Computed values

r2SCAN run on Cs2MoO2F4 in Cmc2_1 finished: nearest neighbours (Mo–O) = 1.72 Å, nearest neighbours (Mo–F) = 1.90 Å, nearest neighbours (Cs–F) = 3.06 Å